Simulation summary

At the r2SCAN+rVV10 level, Pm-3m NdZn(110) on P-6m2 InSe(0001) (remark: this method failed a lab check: work of separation) shows a work of separation of 1.42 J/m².
At the r2SCAN level, BaF4 (R-3m, no. 166) shows a mean Bader charge (Ba) of 1.77 e and a mean Bader charge (F) of -0.44 e.
At the r2SCAN+rVV10 level, the cubic CdSe(100)/cubic HgF2(100) interface shows a work of separation of 1.76 J/m², a shortest distance across of 2.15 Å and an interface dipole of -0.420 eV.
According to r2SCAN, La2Pd3Sn5 (Ibam, no. 72) has a formation energy of -0.79 eV per atom.
At the r2SCAN level, LiPr2IrO6 (P21/c, no. 14) shows a nearest neighbours (Ir–O) of 1.93 Å, a nearest neighbours (Li–O) of 2.05 Å and a nearest neighbours (Pr–O) of 2.39 Å.
At the HSE06 level, Nb4V2CN (P-3m1) shows a density of states within about 0.2 eV of the Fermi level of 0.427 states/eV per atom, a spin polarisation near the Fermi level of 21.46 % and a largest spin moment on one atom of 2.215 μB.
According to r2SCAN, CaAlGe2 (P-3m1, no. 164) has a shear modulus of 41.0 GPa, a Young's modulus of 100 GPa, a Poisson ratio of 0.22, a density of 4.00 g/cm³, a hydrostatic bulk modulus of 58.8 GPa and a universal anisotropy index of 0.40.
At the r2SCAN level, Sc6MnCu5 (Immm, no. 71) shows a log moment slope with log volume of 0.55 and a hydrostatic bulk modulus of 88.5 GPa.